When Gd3Pd4As4 (Pmmm) is calculated with PBE+U, the cell volume V (11 atoms) is 221.4 Å³ and the volume per atom is 20.13 Å³.

When Co₂AlSi₂ (P-3m1) is calculated with LDA, the unit-cell volume (Z = 1) is 58.70 Å³.

When BaAg₂Ga (R-3m) is calculated with PBEsol, the cell volume V (hexagonal axes, Z = 3) is 306.8 Å³.

When Sr₂WAlO₆ (Fm-3m) is calculated with PET-MAD-S 1.6 (machine-learned potential), the unit cell volume (40 atoms) is 462.7 Å³ and the volume per atom is 11.57 Å³.

When CuSe3Br (Pmna) is calculated with revPBE+D3, the unit cell volume is 459.2 Å³ and the number of atoms in the cell is 20.

We ran r2SCAN on RbC8 (Fddd) and found that its volume of the conventional unit cell is 961.2 Å³, its number of atoms in the cell is 72 and its volume per atom is 13.35 Å³.

When Nb₃SI₆Br (P3m1) is calculated with r2SCAN+rVV10, the unit-cell volume is 332.6 Å³ and the number of formula units Z is 1.

We ran PET-OMat-S (machine-learned potential) on In₂STe₂ (Imm2) and found that its unit-cell volume (Z = 2) is 351.4 Å³.

We ran PET-MAD-S 1.6 (machine-learned potential) on WReO₆ (P4/mmm) and found that its volume of the conventional unit cell is 107.3 Å³ and its number of atoms in the cell is 8.

When MgAuO₂ (C2/m) is calculated with PBEsol, the cell volume V is 192.0 Å³, the number of formula units Z is 4 and the volume per atom is 12.00 Å³.

We ran r2SCAN on RbNbF₆ (R-3) and found that its conventional cell volume (hexagonal axes) is 388.8 Å³ and its number of formula units Z is 3.

When WSn (I4/mmm) is calculated with r2SCAN, the unit cell volume is 164.5 Å³ and the number of formula units Z is 4.

We ran r2SCAN+rVV10 on Li₂PbIrBr₈ (P2/m) and found that its volume of the conventional unit cell (Z = 1) is 319.3 Å³ and its volume per atom is 26.61 Å³.

We ran r2SCAN on Pd₃P₂O₈ (P-1) and found that its conventional cell volume is 177.7 Å³, its number of atoms in the cell is 13 and its volume per atom is 13.67 Å³.

We ran r2SCAN on ZrMoN₂ (P-6m2) and found that its conventional cell volume (Z = 1) is 43.92 Å³.

We ran PBEsol on PtSi₂ (Fm-3m) and found that its cell volume V is 192.2 Å³ and its number of formula units Z is 4.